Simulation summary

formula & symmetry & theory & bulk modulus [GPa] \\
\hline
Ni$_5$O$_4$(AsO$_4$)$_2$ & No. 5 & r2SCAN+U & 113 \\
SiGeC$_2$ & No. 31 & N12 & 197 \\
Ca$_5$RhPd$_4$ & No. 123 & DFT (r2SCAN) & 64 \\
Y$_3$Mg$_3$CuZnGa & No. 174 & DFT (r2SCAN) & 62 \\